Computed values

Crystal & Space group & Method & Result \\
\hline
orthorhombic Cs$_2$TlBr$_3$ & Immm & PBEsol & conventional cell volume 509.7 Å³; number of atoms in the cell 12; volume per atom 42.47 Å³ \\
trigonal TaWC & P3m1 & PET-MAD-S 1.6 (machine-learned potential) & unit-cell volume 39.28 Å³; number of atoms in the cell 3; volume per atom 13.09 Å³ \\
BiOF & Pnma & r2SCAN+rVV10 & conventional cell volume 170.8 Å³; number of formula units Z 4 \\
monoclinic La$_2$CuAgPt$_4$Zn$_4$ & P2/m & r2SCAN & unit cell volume 215.3 Å³; number of formula units Z 1 \\
AgInHfS4 & Imma & r2SCAN+rVV10 & conventional cell volume 620.8 Å³; number of formula units Z 4 \\
tetragonal Mn$_{12}$Ge$_5$ & I4/m & r2SCAN & conventional cell volume 532.4 Å³; number of formula units Z 2 \\
orthorhombic ScPtP & Pnma & r2SCAN & cell volume V (12 atoms) 189.5 Å³ \\
CuGe2P3 & Imm2 & r2SCAN & conventional cell volume (12 atoms) 229.6 Å³; volume per atom 19.13 Å³ \\
orthorhombic Ag$_2$FeBr$_4$ & Cmmm & HSE06 & unit cell volume (Z = 2) 381.9 Å³ \\
BaCdPt & P4/nmm & SOGGA & unit cell volume (6 atoms) 154.3 Å³ \\
orthorhombic ordered Sn$_{0.2}$Si$_{0.8}$ & Imma & PBE & unit cell volume (20 atoms) 462.9 Å³ \\
rhombohedral Hg$_2$AuSbF$_6$ & R$\bar{3}$ & r2SCAN & unit cell volume (hexagonal axes, Z = 3) 472.2 Å³; volume per atom 15.74 Å³ \\
cubic potassium hexachlorotantalate(V) (KTaCl$_6$) & F$\bar{4}$3m & r2SCAN & conventional cell volume (32 atoms) 984.6 Å³; volume per atom 30.77 Å³ \\
tetragonal Ta$_5$VCr$_2$ & I4/mmm & HSE06 & cell volume V (16 atoms) 253.6 Å³; volume per atom 15.85 Å³ \\
cubic CsTlBr$_3$ & Pm$\bar{3}$m & SevenNet-0 (machine-learned potential) & unit cell volume 202.9 Å³; number of formula units Z 1; volume per atom 40.58 Å³ \\
Zn4PTe2I & I-4 & r2SCAN & unit-cell volume 432.6 Å³; number of atoms in the cell 16 \\
monoclinic MgCu$_2$TiO$_4$ & C2/m & PBE & unit cell volume 186.7 Å³; number of atoms in the cell 16; volume per atom 11.67 Å³ \\
orthorhombic Hf$_2$Zn$_3$In$_3$ & Pmmm & r2SCAN & unit cell volume (8 atoms) 149.7 Å³; volume per atom 18.71 Å³ \\
rhombohedral CoZnTe$_2$ & R3m & SevenNet-0 (machine-learned potential) & volume of the unit cell (hexagonal axes) 315.5 Å³; number of formula units Z 3 \\
NaCl-type molybdenum mononitride & - & r2SCAN+D3(BJ) & volume of the unit cell (8 atoms) 80.32 Å³ \\
InGaSb2 & P3m1 & RPBE & unit cell volume 137.8 Å³; number of formula units Z 1 \\
3C-silicon carbide & F$\bar{4}$3m & PBEsol+D3(BJ) & cell volume 82.34 Å³; number of atoms in the cell 8 \\
trigonal ordered In$_{0.75}$Al$_{0.25}$Sb & P3m1 & PBEsol & volume of the conventional unit cell 266.1 Å³; number of atoms in the cell 8 \\
rhombohedral Na$_2$SrSnBr$_6$ & R3 & LDA & unit cell volume (hexagonal axes) 917.0 Å³; number of formula units Z 3 \\